- LiMg2CdAlS5 (Cc), silver at the cadmium position: the study of a defect (r2SCAN+rVV10, along one configuration coordinate) RT width of the acceptor PL band 0.37 eV, Huang–Rhys parameter S of the defect center 10.1